First-principles data

Task: estimate the r²SCAN+SOC result for HgCdTeS (#160) (remark: The undoped crystal's own electrons and holes change the coefficient by 10 μV/K or more up to 10¹⁹ per cm³ at 300 K, up to 10¹⁹ at 600 K and up to 10²⁰ at 900 K, and the second set's often at heavier doping and lower temperature too. Those values, of which some even have their sign reversed, hang on the gap, and on giving electrons and holes the same relaxation time. r2SCAN can close a real gap. HSE06 gives these bands a gap of 0.04 eV).
Answer: intrinsic Seebeck coefficient at 300 K 16 uV/K, intrinsic Seebeck coefficient at 600 K -5 uV/K and intrinsic Seebeck coefficient at 900 K -20 uV/K

Q: What does HSE06+SOC give for ullmannite-type BiIrSe?
A: The intrinsic Seebeck coefficient at 600 K is 170 uV/K and the intrinsic Seebeck coefficient at 900 K is 112 uV/K.